Computed values

[r2SCAN with HSE06 band edges] monoclinic AgGeSiP3 (Cm), Gd-for-Ag substitution (Gd_Ag), under the most favorable growth conditions for the defect (remark: further charges may be stable): formation energy with Fermi level at valence band top (charge +2) = 2.72 eV, formation energy with Fermi level at valence band top (charge 0) = 2.55 eV